Computed values

NbN(10-10) (P-6m2) deposited on HfSiO4(110) (I41/amd) by r2SCAN+rVV10 with HSE06 band edges (remark: this method failed a lab check: a barrier's change between two metals on one substrate) -> barrier height ΦBn 3.89 eV, barrier height ΦBp 3.40 eV
VSi2 in contact with AlAs(001) by r2SCAN with HSE06 band edges (remark: this method failed a lab check: a barrier's change between two contacts on one III–V crystal; this method failed a lab check: a barrier's change between two nitrides or other such compounds on Si or Ge) -> barrier height ΦBn 1.13 eV, barrier height ΦBp 0.86 eV
Mg(10-10) (P63/mmc) deposited on GdVO4(110) (I41/amd) by r2SCAN+rVV10 with HSE06 band edges (remark: this method failed a lab check: a barrier's change between two metals on one substrate; 4f levels left out) -> barrier height ΦBn 0.36 eV, barrier height ΦBp 4.10 eV
HfZn2 in contact with diamond(100) by r2SCAN with HSE06 band edges (remark: this method failed its lab check) -> barrier height ΦBn 4.19 eV, barrier height ΦBp 1.11 eV
Pm-3m ThRh3(110) on Pbca PdS2(001) by r2SCAN+rVV10 with HSE06 band edges (remark: this method failed a lab check: a barrier's change between two metals on one substrate) -> barrier height ΦBn 0.364 eV, barrier height ΦBp 0.541 eV
La0.6Ta0.4O1.9 on GaN by r2SCAN with hybrid band edges (remark: a learned potential made the glass; this method failed a lab check: barrier for electrons) -> conduction band discontinuity ΔEc (positive if higher in La0.6Ta0.4O1.9) 1.873 eV
Zr5Si3 in contact with InAs(110) by r2SCAN with HSE06 band edges (remark: this method failed a lab check: a barrier's change between two contacts on one III–V crystal; this method failed a lab check: a barrier's change between two nitrides or other such compounds on Si or Ge) -> barrier height ΦBn -0.440 eV, barrier height ΦBp 0.689 eV
TiW(110) (Fd-3m) [bcc (110)] deposited on ZnS(110) (F-43m) by r2SCAN+rVV10 with HSE06 band edges (remark: this method failed a lab check: a barrier's change between two metals on one substrate) -> barrier height ΦBn 0.751 eV, barrier height ΦBp 2.65 eV
Im-3m W(111) on P-3m1 MgAl2C2(0001) by r2SCAN+rVV10 with HSE06 band edges (remark: this method failed a lab check: a barrier's change between two metals on one substrate) -> barrier height ΦBn 0.95 eV, barrier height ΦBp 1.57 eV
amorphous Ho0.8Ta0.2O1.7 on GaN by r2SCAN with hybrid band edges (remark: a learned potential made the glass; this method failed a lab check: barrier for electrons; 4f levels left out) -> conduction band discontinuity ΔEc (positive if higher in Ho0.8Ta0.2O1.7) 1.774 eV